r²SCAN predicts that NiIr (Pmma) has a formation energy from the elements of 0.07 eV atom⁻¹.

HSE06 predicts that SnHg3Se4 (#121) (under uniaxial strain of +2% in the [100] direction) has a calculated lowest direct band-gap energy E_dir of 1.605 eV, a strain energy of 0.679 meV/atom and a uniaxial stress σ (positive in tension) of 0.370 GPa.

GGA-PBEsol gives Pt9AuSn2 (P4/mmm) a volume per atom of 15.9 Å^3/atom.

r²SCAN predicts that CaAgGa2Al (#119) has a ρλ along the worst axis of 14.4 ×10⁻¹⁶ Ω m².

r²SCAN gives La3MnAl3Sn2 (P-62m) a log-log slope of magnetic moment versus volume of 0.50 and a modulus of hydrostatic compression of 63.0 GPa.

r²SCAN predicts that a neutral missing tantalum atom in STAS (Sr3Al3TaSi2O14) (Ta-rich chemical potentials) has a formation energy before relaxation of 19.81 eV and a change in net magnetic moment of 3 μ_B.

r²SCAN gives RuB (P-6m2) (-1% biaxial strain in the (10-10) plane) (remark: without LO-TO splitting) a highest optical phonon frequency at Γ of 563 cm⁻¹.

TASK predicts that WMoSe2Te2 (#12) (remark: doubtful) has a me* of 0.58 m₀.

r²SCAN predicts that CrFeB (#62) has a plasma energy of 2.65 eV, an RMS Fermi velocity of 2.34 ×10⁵ m/s, an interconnect figure of merit ρλ of 18.0 ×10⁻¹⁶ Ω m², a lowest Drude plasma frequency of 2.44 eV, a maximum plasma energy ħω_p of 2.86 eV and a ρλ product along the best axis of 15.3 ×10⁻¹⁶ Ω m².

HSE06 + SOC gives free carriers (electrons) in α-zirconium(II) iodide a S at carrier concentration 1e+18 cm⁻³ and T = 300 K of -632 uV/K, a S at carrier concentration 1e+19 cm⁻³ and T = 300 K of -435 uV/K, a S at carrier concentration 1e+20 cm⁻³ and T = 300 K of -244 uV/K and a S at carrier concentration 1e+21 cm⁻³ and T = 300 K of -86 uV/K.

PBEsol+DMFT gives lithium manganese dioxide (#70) a highest long-lived on-site d-electron moment in the paramagnetic (PM) phase of 3.873 μ_B and an instantaneous d-shell moment (maximum over sites) of 3.952 μ_B.

r²SCAN predicts that Bi2Ta3S6 (P63/mcm) has an ω_max of 399 cm⁻¹, an average phonon frequency ⟨ω⟩ of 221 cm⁻¹, a TD derived from the average phonon frequency of 424 K, a widest phononic band gap of 109 cm⁻¹, a zero-point energy correction of 41.1 meV/atom and a specific isochoric heat capacity cv at T = 298 K of 0.212 J/g·K.

r²SCAN+rVV10 gives Mg3NTe2 (#166) a net magnetization of 0.00 μB per atom.

r²SCAN+rVV10 predicts that Ca7Bi3N2 (#65) has a 6s-projected electron count per Bi site in the occupied bands of 1.8, an occupied Bi 6s band centre relative to EF of -10.20 eV, a 6p-projected electron count per Bi site in the occupied bands of 4.7, an occupied Bi 6p band centre relative to EF of -1.65 eV, a 2p-projected electron count per N site in the occupied bands of 4.9 and an occupied N 2p band centre relative to EF of -1.58 eV.

r²SCAN+U predicts that Ag2MgNiF6 (#225) has a paramagnetic Curie temperature θp of -5.0 K.

r²SCAN+rVV10 gives Ca2YAgSe4 (P2/m) a C44 of 30.8 GPa, a C55 of 33.6 GPa, a C66 of 34.0 GPa, a C15 of -9.9 GPa, a C25 of 6.1 GPa and a C35 of 0.3 GPa.

r²SCAN gives Mn3Fe3Si2 (#160) a plasma energy of 2.72 eV, an RMS Fermi velocity of 2.61 ×10⁵ m/s, an interconnect figure of merit ρλ of 19.1 ×10⁻¹⁶ Ω m², a lowest Drude plasma frequency of 1.66 eV, a maximum plasma energy ħω_p of 3.12 eV and a ρλ product along the best axis of 14.7 ×10⁻¹⁶ Ω m².

r²SCAN gives Ba2CaAg3Sn4 (#115) a volume per atom of 28.9 Å^3/atom.

r²SCAN gives layered perovskite distrontium iridium tetroxide a mean vibrational wavenumber of the Sr sublattice of 133 cm⁻¹, a mean vibrational wavenumber of the Ir sublattice of 182 cm⁻¹ and a mean vibrational wavenumber of the O sublattice of 374 cm⁻¹.

r²SCAN with HSE06 band edges gives fluorine replacing oxygen in fergusonite yttrium orthoniobate (8f site, fractional coordinates 0.16, 0.29, 0.66) (remark: further charges may be stable) a (+/0) donor level above the valence band of 4.08 eV and a (0/-) acceptor level above the valence band of 4.58 eV.

r²SCAN+rVV10 gives LaNbSi (#129) a modulus of rigidity (G) of 36 GPa and a Young's modulus E of 92 GPa.

r²SCAN+rVV10 gives SrMg3Cl8 (R-3m) an average Sr Bader charge of 1.64 e, an average Mg Bader charge of 1.74 e and an average Cl Bader charge of -0.86 e.

r²SCAN predicts that Mn6Fe7 (#139) has a formation energy from the elements of 0.02 eV atom⁻¹.

r²SCAN+rVV10 gives a neutral missing oxygen atom (site 3 of 3) in PtS2O8 (#12) (relative to the pure elements, supercell of 33 atoms) a formation energy of 2.49 eV.

r²SCAN+rVV10 predicts that a (1 0 1) slab of Sn2(BF4)F3 (#62) (top layer 2 F, then B) has an ESS − EV (filled surface states) of 0.13 eV, an E_CBM − ESS (lowest unoccupied surface state) of 0.11 eV and an isotropic part of the surface stress tensor (positive for tension) of 0.2 N/m.

r²SCAN predicts that Pd2Ag13 (#2) has an average Pd Bader charge of -0.22 e and an average Ag Bader charge of 0.03 e.

isotropic Eliashberg theory in r²SCAN predicts that Sr2Rh5B4 (#69) (spin-orbit: if heavy) has a superconducting transition temperature from isotropic Eliashberg theory of 6.1 K.

r²SCAN+rVV10 gives niobium oxydibromide (#5) (at a temperature of 600 K) a median vg (heat carriers, lowest-κ direction) of 1.4 km/s and a τ_median of heat carriers along the axis of smallest κ of 16 ps.

r²SCAN+rVV10 with HSE06 band edges predicts that P63/mmc RhTe(10-10) on P-4m2 AlGaAs2(100) [zincblende (110)], fit 3 (remark: this method failed a lab check: a barrier's change between two metals on one substrate) has an Ec − EF at the interface of 1.01 eV and an EF − Ev at the interface of 0.743 eV.

r²SCAN+rVV10 shifted to the HSE06 gap predicts that ScGaBr4 (#12) has a principal refractive index at 589 nm (axis close to the bc-plane normal) of 2.09, a refractive index along the b axis at 589 nm of 2.25 and an index of refraction at 589 nm for light polarized 3° from the c-axis of 2.53.

r²SCAN + SOC predicts that holes in AgHg2BSe4 (I-4) (remark: The undoped crystal's own electrons and holes change the coefficient by 10 μV/K or more up to 10¹⁸ per cm³ at 300 K, up to 10¹⁹ at 600 K and up to 10²⁰ at 900 K, and the second set's often at heavier doping and lower temperature too. Those values, of which some even have their sign reversed, hang on the gap, and on giving electrons and holes the same relaxation time. r2SCAN usually makes a gap too narrow. HSE06 gives these bands a gap of 0.59 eV) has a S at carrier concentration 1e+18 cm⁻³ and T = 900 K of -78 uV/K, a S at carrier concentration 1e+19 cm⁻³ and T = 900 K of -16 uV/K, a S at carrier concentration 1e+20 cm⁻³ and T = 900 K of 278 uV/K and a S at carrier concentration 1e+21 cm⁻³ and T = 900 K of 170 uV/K.

r²SCAN+rVV10 gives Y6AlSb2 (P-62m) a N_4d(EF) of Y in states/(eV·Y atom) of 0.83, a N_3p(EF) of Al in states/(eV·Al atom) of 0.22, a N_5s(EF) of Sb in states/(eV·Sb atom) of 0.005 and a N_5p(EF) of Sb in states/(eV·Sb atom) of 0.076.